{"compound": "MgZrN₂", "space_group": "I4₁/amd, no. 141", "method": "PET-OMat-S (machine-learned potential)", "volume of the conventional unit cell (16 atoms) [Å³]": 185.1}
{"compound": "ZrWMo₄N₆", "space_group": "P3m1, no. 156", "method": "PBEsol", "volume of the conventional unit cell (Z = 1) [Å³]": 121.9, "volume per atom [Å³]": 10.16}